Compound, Symmetry, Case, Functional, Remark, Result
stannite-type CdCu2GeTe4, -, copper vacancy (V_Cu), r2SCAN+rVV10 with HSE06 band edges, -, ε(0/-) − E_v 0.04 eV; E_c − ε(0/-) 0.65 eV
wurtzite GaN, P63mc, Al on Ga's site next to Be on Ga's site, HSE, -, ε(0/-) − E_v 0.43 eV; E_c − ε(0/-) 2.77 eV
CdSiAsP, No. 9, aluminum-for-silicon substitution (Al_Si), HSE, -, ε(0/-) − E_v 0.02 eV; E_c − ε(0/-) 1.79 eV
zinc sulfide ZnS, No. 156, "fluorine-for-sulfur substitution (F_S), site 1a at 0 0 0.34", r2SCAN with HSE06 band edges, -, ε(+/-) − E_v 2.53 eV; E_c − ε(+/-) 0.86 eV
Ba3Sb2S7, No. 15, "antimony vacancy (V_Sb), site 8f at 0.23 0.03 0.99", HSE, further charges may be stable, ε(+/-) − E_v 1.50 eV; E_c − ε(+/-) 1.28 eV
Gd2S3-type Y2O3, No. 62, "hafnium-for-yttrium substitution (Hf_Y), site 4c at 0.26 0.25 0.95", r2SCAN with HSE06 band edges, further charges may be stable, ε(+/0) − E_v 4.26 eV; E_c − ε(+/0) 0.02 eV
MgO, Fm-3m, N on O's site, PBE0, N_O(+4) may not be converged, ε(4+/3+) − E_v 0.58 eV
AlSnSbO6, P-31c, Sb vacancy, r2SCAN with HSE06 band edges, further charges may be stable, ε(3+/2+) − E_v 0.64 eV; E_c − ε(3+/2+) 2.92 eV; ε(2+/+) − E_v 1.31 eV; E_c − ε(2+/+) 2.25 eV; ε(+/0) − E_v 1.82 eV; E_c − ε(+/0) 1.74 eV